Calculated properties

Task: estimate the r²SCAN, harmonic result for ScV$_2$Al$_4$ (space group I4/mmm, No. 139).
Answer: upper-to-lower edge frequency ratio of the lowest phonon band gap (r2SCAN, 1 if no gap) 1.03, DFT-r2SCAN zero point energy 47.3 meV per atom and r2SCAN vibrational entropy at 298 K 161.0 J/(mol K)

Task: estimate the r²SCAN, harmonic result for wurtzite AlSb.
Answer: upper-to-lower edge frequency ratio of the lowest phonon band gap (r2SCAN, 1 if no gap) 1.88, DFT-r2SCAN zero point energy 36.8 meV per atom and r2SCAN vibrational entropy at 298 K 64.6 J/(mol K)
In experiments on AlSb (zincblende, F-43m), the standard entropy is 63 J/(mol K) (298 K).

Q: What does r²SCAN, harmonic give for MgIr$_3$ (space group Imm2, No. 44)?
A: The upper-to-lower edge frequency ratio of the lowest phonon band gap (r2SCAN, 1 if no gap) is 1, the DFT-r2SCAN zero point energy is 34.6 meV per atom and the r2SCAN vibrational entropy at 298 K is 124.8 J/(mol K).

Q: What does r²SCAN, harmonic give for LiAlH$_4$ (space group P2$_1$/c, No. 14)?
A: The upper-to-lower edge frequency ratio of the lowest phonon band gap (r2SCAN, 1 if no gap) is 1.03, the DFT-r2SCAN zero point energy is 154.0 meV per atom and the r2SCAN vibrational entropy at 298 K is 52.8 J/(mol K).